DFT results

## Ag (Fm-3m)
DFT-LDA results
cell volume: 64.12 Å³
number of atoms in the cell: 4

## La6TeSe2S3 (C2/m, No. 12)
r2SCAN+rVV10 results
cell volume (24 atoms): 661.9 Å³

## eitelite Na2MgC2O6
HSE06 hybrid DFT results
cell volume (hexagonal axes): 347.2 Å³
number of formula units Z: 3

## TaLa2NaO6 (P2_1/c, No. 14)
PET-MAD-S 1.6 (machine-learned potential) results
cell volume: 275.9 Å³
number of atoms in the cell: 20

## Al9Cu4Ni2 (P-3m1, No. 164)
r2SCAN meta-GGA results
cell volume (Z = 1): 212.2 Å³

## SnTiCa2O6 (P4/mmm, No. 123)
GGA-PBE results
cell volume (10 atoms): 126.1 Å³

## Al2Ca3O6 (P1, No. 1)
r2SCAN meta-GGA results
cell volume: 634.9 Å³
number of atoms in the cell: 44

## Ta2ScLuO8 (P2, No. 3)
GGA-PBE results
cell volume (Z = 1): 146.7 Å³
volume per atom: 12.22 Å³

## HgBa (Pm-3m, No. 221)
r2SCAN+rVV10 results
cell volume (Z = 1): 69.90 Å³

## Cd4YSr (I-4m2, No. 119)
SevenNet-0 (machine-learned potential) results
cell volume (Z = 2): 349.5 Å³
volume per atom: 29.12 Å³

## K2CuSbCl6 (Fm-3m)
RPBE results
cell volume (Z = 4): 1196 Å³
volume per atom: 29.89 Å³

## Mn3CuAu2Sn2 (Amm2)
vdW-DF-C09 results
cell volume: 257.0 Å³
number of atoms in the cell: 16
volume per atom: 16.06 Å³

## ZnTi2N (P6_3/mmc, No. 194)
GGA-PBEsol results
cell volume (Z = 2): 102.0 Å³

## AlGaSe3 (Cmc2_1, No. 36)
rVV10 results
cell volume (20 atoms): 476.3 Å³

## Ba2Mg2Sb2O (I4/mmm)
GGA-PBEsol results
cell volume: 370.0 Å³
number of atoms in the cell: 14
volume per atom: 26.43 Å³

## Pb3Mg2S3Se2 (R-3m, No. 166)
r2SCAN+SOC results
cell volume (hexagonal axes): 717.9 Å³
number of formula units Z: 3